Computed values

Calculations on TiZrS₆ (Pm) with r2SCAN+rVV10 yield a stiffness coefficient c44 of 20.4 GPa, a stiffness coefficient c55 of 10.1 GPa, a stiffness coefficient c66 of 33.2 GPa, a stiffness coefficient c15 of -0.3 GPa, a stiffness coefficient c25 of 0.7 GPa and a stiffness coefficient c35 of 1.7 GPa. Calculations on Zn₂RuLa (Pnma) with r2SCAN yield a stiffness coefficient c11 of 122 GPa, a stiffness coefficient c12 of 76.9 GPa, a stiffness coefficient c13 of 70.7 GPa, a stiffness coefficient c22 of 122 GPa, a stiffness coefficient c23 of 67.1 GPa and a stiffness coefficient c33 of 103 GPa. With r2SCAN, we obtain for Y2PdCu3Ga4 (P-4m2) a stiffness coefficient c11 of 150 GPa, a stiffness coefficient c12 of 67.2 GPa, a stiffness coefficient c13 of 98.6 GPa, a stiffness coefficient c33 of 142 GPa, a stiffness coefficient c44 of 51.2 GPa and a stiffness coefficient c66 of 42.1 GPa. Calculations on InO₂H (Pmn2₁) with r2SCAN yield a stiffness coefficient c11 of 255 GPa, a stiffness coefficient c12 of 81.0 GPa, a stiffness coefficient c13 of 89.9 GPa, a stiffness coefficient c22 of 192 GPa, a stiffness coefficient c23 of 94.6 GPa and a stiffness coefficient c33 of 225 GPa. Calculations on NiMg₃O₄ (Pm3̄m) with r2SCAN+U yield a stiffness coefficient c11 of 328 GPa, a stiffness coefficient c12 of 97.9 GPa and a stiffness coefficient c44 of 139 GPa. Calculations on BaZnGa (Imm2) with r2SCAN yield a stiffness coefficient c11 of 71.0 GPa, a stiffness coefficient c12 of 19.4 GPa, a stiffness coefficient c13 of 26.3 GPa, a stiffness coefficient c22 of 57.0 GPa, a stiffness coefficient c23 of 21.8 GPa and a stiffness coefficient c33 of 31.7 GPa. With r2SCAN+rVV10, we obtain for BaRb₂O₂ (P2₁/c) a stiffness coefficient c46 of -0.3 GPa. Calculations on B33 HfNi (Cmcm) with r2SCAN yield a stiffness coefficient c11 of 215 GPa, a stiffness coefficient c12 of 113 GPa, a stiffness coefficient c13 of 139 GPa, a stiffness coefficient c22 of 243 GPa, a stiffness coefficient c23 of 136 GPa and a stiffness coefficient c33 of 231 GPa. With r2SCAN, we obtain for Cu₃Mo₂O₁₀H₂ (P2₁/c) a stiffness coefficient c44 of 29.1 GPa, a stiffness coefficient c55 of 34.0 GPa, a stiffness coefficient c66 of 36.3 GPa, a stiffness coefficient c15 of 8.7 GPa, a stiffness coefficient c25 of 2.2 GPa and a stiffness coefficient c35 of 9.9 GPa. Calculations on CdPbOCl₂ (P2₁/c) with r2SCAN yield a stiffness coefficient c11 of 57.2 GPa, a stiffness coefficient c12 of 21.5 GPa, a stiffness coefficient c13 of 22.2 GPa, a stiffness coefficient c22 of 41.0 GPa, a stiffness coefficient c23 of 14.2 GPa and a stiffness coefficient c33 of 69.1 GPa. Calculations on Cu3AlS4 (I-42m) with r2SCAN yield a stiffness coefficient c11 of 102 GPa, a stiffness coefficient c12 of 84.2 GPa, a stiffness coefficient c13 of 77.6 GPa, a stiffness coefficient c33 of 116 GPa, a stiffness coefficient c44 of 37.7 GPa and a stiffness coefficient c66 of 38.4 GPa. Calculations on B11 ZrAg (P4/nmm) with r2SCAN yield a stiffness coefficient c11 of 158 GPa, a stiffness coefficient c12 of 92.3 GPa, a stiffness coefficient c13 of 95.9 GPa, a stiffness coefficient c33 of 154 GPa, a stiffness coefficient c44 of 71.4 GPa and a stiffness coefficient c66 of 67.9 GPa.